Computed values

Task: estimate the LDA result for trigonal In2PSb (space group P3m1).
Answer: unit cell volume 115.5 Å³, number of formula units Z 1 and volume per atom 28.86 Å³

Q: What does PET-OMAD-S (machine-learned potential) give for tetragonal Ba2AlTaO6 (space group P4/mmm)?
A: The unit cell volume (Z = 1) is 127.2 Å³.

Q: What does r²SCAN give for monoclinic Cs2BaNb2O7 (space group C2/m)?
A: The unit cell volume is 400.8 Å³ and the number of atoms in the cell is 24.

Q: What does MS-PBEl give for hexagonal WAlB4 (space group P6/mmm)?
A: The unit cell volume is 52.29 Å³, the number of formula units Z is 1 and the volume per atom is 8.714 Å³.

Task: estimate the PBE result for tetragonal K2TaSbO6 (space group P4/mmm).
Answer: unit cell volume 130.2 Å³ and number of atoms in the cell 10

Q: What does SevenNet-l3i5 (machine-learned potential) give for rhombohedral ordered Ge0.875Si0.125 (space group R3)?
A: The unit cell volume (hexagonal axes) is 513.5 Å³, the number of atoms in the cell is 24 and the volume per atom is 21.40 Å³.

Task: estimate the PBEsol result for monoclinic Cd2ZnTe3 (space group Cc).
Answer: unit cell volume 765.8 Å³ and number of formula units Z 4

Task: estimate the HSE06+D3 result for monoclinic ScOI (space group C2/m).
Answer: unit cell volume 545.3 Å³ and number of atoms in the cell 24

Q: What does PBEsol give for SrZrP2O8 (space group P-3m1)?
A: The unit cell volume is 167.7 Å³, the number of atoms in the cell is 12 and the volume per atom is 13.97 Å³.

Task: estimate the PBEsol result for tetragonal GaBP2 (space group P-4m2).
Answer: unit cell volume (4 atoms) 61.87 Å³

Task: estimate the MACE-MPA-0+D3(BJ) (machine-learned potential) result for InS (space group P63/mmc).
Answer: unit cell volume (Z = 4) 217.0 Å³

Task: estimate the PBE0 result for orthorhombic AuNaS (space group Cmcm).
Answer: unit cell volume 285.6 Å³, number of atoms in the cell 12 and volume per atom 23.80 Å³